Simulation summary

- R-3m TlBiTe2(0001) on P63/mmc WSe2(0001): r2SCAN+rVV10 with HSE06 band edges VBM of TlBiTe2 relative to WSe2 0.862 eV, CBM of TlBiTe2 relative to WSe2 -0.358 eV